Computed values

compound; space group; functional; remark; result
Nb2P2SSe; #44; PET-MAD-S 1.6 (machine-learned potential); -; "conventional cell volume 202.3 Å³; number of formula units Z 2"
IrBiAs; P21/c; r²SCAN; -; "conventional cell volume 254.3 Å³; number of formula units Z 4"
Ag3Co2Cu3; #38; GGA-PBEsol; -; "conventional cell volume 210.8 Å³; number of atoms in the cell 16; volume per atom 13.18 Å³"
C15 Fe2Gd; -; vdW-DF2; -; "conventional cell volume 421.2 Å³; number of formula units Z 8"
CsErTe3Zn; #63; optB86b-vdW; -; "conventional cell volume 838.1 Å³; number of formula units Z 4; volume per atom 34.92 Å³"
Hf3InB; Pm-3m; r²SCAN; -; conventional cell volume (Z = 1) 96.33 Å³
BiO5Re; #2; r2SCAN+rVV10; -; "conventional cell volume 219.2 Å³; number of atoms in the cell 14"
Mg4N12TeV6; #217; r²SCAN; -; "conventional cell volume 712.5 Å³; number of atoms in the cell 46"
Hf5Ta2; #12; r²SCAN; -; "conventional cell volume 293.7 Å³; number of atoms in the cell 14"
Ca16HgO48Ti15; #2; r2SCANh; -; "conventional cell volume 896.8 Å³; number of atoms in the cell 80"
CdHg2SSeTe; #4; Stillinger-Weber (force field); -; conventional cell volume (12 atoms) 344.0 Å³
Ge5SSe4; #139; BEEF-vdW; -; "conventional cell volume 462.2 Å³; number of atoms in the cell 20"
iron(II) oxide; #131; MACE-MPA-0 (machine-learned potential); not the ground state; "conventional cell volume (Z = 2) 53.08 Å³; volume per atom 13.27 Å³"
NaP3; #166; LDA; -; "conventional cell volume (hexagonal axes) 339.9 Å³; number of formula units Z 3"
CsCu2Sc3Se6; #12; r²SCAN; -; conventional cell volume (24 atoms) 585.1 Å³
Ca2HfS4; #55; r2SCAN+rVV10; -; conventional cell volume (14 atoms) 312.8 Å³